Computed values

Task: estimate the r2SCAN result for TiSiAs (space group P4/nmm).
Answer: volume of the unit cell (6 atoms) 94.26 Å³

Task: estimate the r2SCAN result for Cd<sub>4</sub>ZnSeTe<sub>4</sub> (space group I-4m2, no. 119).
Answer: volume of the unit cell 650.5 Å³, number of formula units Z 2 and volume per atom 32.53 Å³

Task: estimate the r²SCAN+rVV10 result for K<sub>3</sub>Cu<sub>8</sub>Se<sub>8</sub> (space group P4/mmm, no. 123).
Answer: volume of the unit cell 413.8 Å³, number of formula units Z 1 and volume per atom 21.78 Å³

Task: estimate the LDA result for TiS2 (space group P-3m1).
Answer: volume of the unit cell 51.75 Å³ and number of formula units Z 1

Q: What does r2SCAN give for CaRhSn<sub>2</sub> (space group Cmcm, no. 63)?
A: The volume of the unit cell is 355.4 Å³, the number of formula units Z is 4 and the volume per atom is 22.21 Å³.

Q: What does r2SCAN give for wurtzite CdSe (space group P63mc)?
A: The volume of the unit cell (Z = 2) is 115.7 Å³.

Task: estimate the PBE result for SbGaNAs (space group R3m, no. 160).
Answer: volume of the unit cell (hexagonal axes, Z = 3) 261.0 Å³

Task: estimate the PBEsol result for TiTa<sub>3</sub> (space group Cmcm, no. 63).
Answer: volume of the unit cell (16 atoms) 277.2 Å³

Task: estimate the LDA result for CS<sub>2</sub> (carbon disulphide) (space group P4<sub>2</sub>/mnm, no. 136).
Answer: volume of the unit cell 137.3 Å³ and number of formula units Z 2

Q: What does PBEsol give for Ti2CSi (space group R-3m)?
A: The volume of the unit cell (hexagonal axes) is 152.8 Å³, the number of formula units Z is 3 and the volume per atom is 12.73 Å³.

Task: estimate the MS0 result for TaNb<sub>2</sub>Al (space group P4/mmm, no. 123).
Answer: volume of the unit cell 68.70 Å³ and number of formula units Z 1

Task: estimate the r2SCAN result for double perovskite strontium iron molybdate (space group I4/m, no. 87).
Answer: volume of the unit cell 245.9 Å³ and number of atoms in the cell 20

Task: estimate the HSE03 result for hawleyite (cadmium(II) sulfide).
Answer: volume of the unit cell 205.4 Å³, number of formula units Z 4 and volume per atom 25.67 Å³

Task: estimate the r2SCAN result for La<sub>2</sub>Ni<sub>3</sub>Sn<sub>5</sub> (space group Ibam, no. 72).
Answer: volume of the unit cell 868.0 Å³ and number of atoms in the cell 40

Task: estimate the PBEsol result for InAl<sub>3</sub>P<sub>4</sub> (space group Pmm2, no. 25).
Answer: volume of the unit cell 172.5 Å³, number of formula units Z 1 and volume per atom 21.57 Å³

Task: estimate the optB88-vdW result for SiSSe (space group P3m1, no. 156).
Answer: volume of the unit cell (Z = 1) 61.08 Å³

Task: estimate the LDA result for Nb3Au (space group Pm-3n).
Answer: volume of the unit cell 137.6 Å³ and number of atoms in the cell 8

Task: estimate the PBEsol result for TiAl<sub>3</sub>Ir<sub>4</sub>Co<sub>16</sub> (space group P-43m, no. 215).
Answer: volume of the unit cell (Z = 1) 280.2 Å³

Q: What does r²SCAN+rVV10 give for YZn<sub>3</sub>Cu<sub>2</sub> (space group Cmmm, no. 65)?
A: The volume of the unit cell (Z = 2) is 186.0 Å³.

Q: What does PET-OMAD-S (machine-learned potential) give for Ti<sub>6</sub>HfAl (space group P-6m2, no. 187)?
A: The volume of the unit cell is 136.7 Å³ and the number of atoms in the cell is 8.

Q: What does r2SCAN give for Pd5Au5In2 (space group C2/m)?
A: The volume of the unit cell is 401.0 Å³ and the number of atoms in the cell is 24.

Q: What does r2SCAN give for ScCrP (space group P-62m, no. 189)?
A: The volume of the unit cell (9 atoms) is 135.6 Å³.

Task: estimate the r2SCAN result for NaMn<sub>2</sub>HO<sub>2</sub> (space group Imm2, no. 44).
Answer: volume of the unit cell (Z = 2) 156.5 Å³

Task: estimate the r2SCAN result for Mg<sub>3</sub>Ir<sub>2</sub>P<sub>2</sub> (space group Immm, no. 71).
Answer: volume of the unit cell (Z = 2) 236.0 Å³